First-principles data

Task: estimate the r2SCAN+rVV10 result for Ca2AlAsO6 (space group Fm-3m).
Answer: net moment 0.00 μB/formula unit

Task: estimate the rev-vdW-DF2 result for tetragonal InRbTe2 (space group I4/mcm).
Answer: magnetic moment 0.00 μB per formula unit